ErCoAl [#38] / r²SCAN+DMFT at 600 K with a fixed double counting, paramagnetic (remark: 4f levels left out; 4f moments left out) / paramagnetic DMFT band gap: 0.0 eV / mass renormalisation factor within DMFT: 1.40 / maximum instantaneous local moment along a single axis (DMFT): 1.48 μ_B / maximum single-axis long-lived local moment of the paramagnetic phase from DMFT: 0.41 μ_B
Y$_{2}$NiRu$_{3}$ [#166] / r²SCAN+DMFT at 600 K with a fixed double counting, paramagnetic / paramagnetic DMFT band gap: 0.0 eV / mass renormalisation factor within DMFT: 1.16 / DMFT Sommerfeld coefficient C$_{el}$/T per formula unit: 7.9 mJ/(mol K²) / maximum instantaneous local moment along a single axis (DMFT): 1.51 μ_B / maximum single-axis long-lived local moment of the paramagnetic phase from DMFT: 0.09 μ_B
Ta$_{3}$Co$_{3}$C [#227] / PBEsol+DMFT at 600 K with a fixed double counting, paramagnetic / paramagnetic DMFT band gap: 0.0 eV / mass renormalisation factor within DMFT: 1.46 / DMFT Sommerfeld coefficient C$_{el}$/T per formula unit: 20.9 mJ/(mol K²) / maximum instantaneous local moment along a single axis (DMFT): 1.53 μ_B / maximum single-axis long-lived local moment of the paramagnetic phase from DMFT: 0.40 μ_B
Ca$_{2}$NiC$_{2}$ [#15] / PBEsol+DMFT at 600 K with a fixed double counting, paramagnetic / paramagnetic DMFT band gap: 0.0 eV / mass renormalisation factor within DMFT: 1.03 / DMFT Sommerfeld coefficient C$_{el}$/T per formula unit: 7.2 mJ/(mol K²) / maximum instantaneous local moment along a single axis (DMFT): 0.96 μ_B / maximum single-axis long-lived local moment of the paramagnetic phase from DMFT: 0.00 μ_B
WTc2O7 [I-4m2], double counting: following, bands: r2scan, kelvin: 600 / r²SCAN+DMFT at 600 K, paramagnetic / paramagnetic DMFT band gap: 0.0 eV / mass renormalisation factor within DMFT: 1.29 / DMFT Sommerfeld coefficient C$_{el}$/T per formula unit: 7.2 mJ/(mol K²) / maximum single-axis long-lived local moment of the paramagnetic phase from DMFT: 0.36 μ_B / maximum instantaneous local moment along a single axis (DMFT): 1.73 μ_B
Y$_{5}$Co$_{5}$Ga [#63] / PBEsol+DMFT at 600 K with a fixed double counting, paramagnetic / paramagnetic DMFT band gap: 0.0 eV / mass renormalisation factor within DMFT: 1.43 / DMFT Sommerfeld coefficient C$_{el}$/T per formula unit: 41.7 mJ/(mol K²) / maximum instantaneous local moment along a single axis (DMFT): 1.48 μ_B / maximum single-axis long-lived local moment of the paramagnetic phase from DMFT: 0.40 μ_B
MnRu$_{3}$Si$_{6}$ [#116], double counting: fixed, bands: r2scan, kelvin: 600 / r²SCAN+DMFT at 600 K with a fixed double counting, paramagnetic / paramagnetic DMFT band gap: 0.0 eV / mass renormalisation factor within DMFT: 1.35 / DMFT Sommerfeld coefficient C$_{el}$/T per formula unit: 26.4 mJ/(mol K²) / maximum single-axis long-lived local moment of the paramagnetic phase from DMFT: 0.57 μ_B / maximum instantaneous local moment along a single axis (DMFT): 1.87 μ_B